Simulation summary

Compound	Space group	Theory	Result
tetragonal HfZrSnGeO8	I-4	MACE-MPA-0 (machine-learned potential)	unit cell volume (24 atoms) 270.6 Å³
triclinic Re2SeS3	P-1	DFT-r2SCAN	unit cell volume 243.0 Å³; number of formula units Z 2